Calculated properties

At the vdW-DF level, orthorhombic InScY2N4 in Cmmm shows a unit cell volume of 225.7 Å³, a number of formula units Z of 2 and a volume per atom of 14.11 Å³.